Crystal, Symmetry, Case, Functional, Remark, Result
tetragonal Li₆CuCl₈, I4/mmm, -, r²SCAN, -, energy above the convex hull 15 meV per atom; atomisation energy per atom 3.38 eV atom⁻¹; volumetric mass density 2.43 g/cm3
monoclinic C₁₆H₁₀F₄O₂S₂, C2/c, -, r²SCAN+rVV10 shifted to the HSE06 gap, -, static index of refraction (electronic only) 1.86; ε∞ 3.45; refractive index n (λ = 589 nm) 1.95; double refraction at long wavelengths 0.507; optical anisotropy Δn (589 nm) 0.639; Abbe number 11
La2Si2O7, P1, "P on Si's site, site 1a at 0.46 0.87 0.05", DD-RSH-CAM, -, transition level ε(+/-) measured from the VBM 6.36 eV; transition level ε(+/-) measured down from the CBM 1.50 eV
tetragonal NdPS₄, I4₁/acd, -, r²SCAN, 4f levels left out, calculated bandgap 2.7 eV